DFT results

r²SCAN predicts that BiMg₂IrO₈ (No. 65) (at 600 K) has an a-axis lattice thermal conductivity of a single 100 nm grain of 3.6 W/(m K), a phonon thermal conductivity in the b direction inside one 100 nm grain of 2.8 W/(m K) and a lattice contribution to the thermal conductivity along c within one grain of size 100 nm of 6.1 W/(m K). r²SCAN predicts that Sc₂Se₃ (No. 15) (at 300 K) has an a-axis lattice thermal conductivity of a single 100 nm grain of 2.1 W/(m K), a phonon thermal conductivity in the b direction inside one 100 nm grain of 2.4 W/(m K) and a lattice contribution to the thermal conductivity along c within one grain of size 100 nm of 2.9 W/(m K). r2SCAN+U gives ZnCo(PO₄)(OH) (No. 2) (at 300 K) an a-axis lattice thermal conductivity of a single 100 nm grain of 3.7 W/(m K), a phonon thermal conductivity in the b direction inside one 100 nm grain of 3.9 W/(m K) and a lattice contribution to the thermal conductivity along c within one grain of size 100 nm of 2.4 W/(m K). r²SCAN predicts that Sc₂CrTeO₈ (No. 65) (at 600 K) has an a-axis lattice thermal conductivity of a single 100 nm grain of 6.3 W/(m K), a phonon thermal conductivity in the b direction inside one 100 nm grain of 4.7 W/(m K) and a lattice contribution to the thermal conductivity along c within one grain of size 100 nm of 8.0 W/(m K).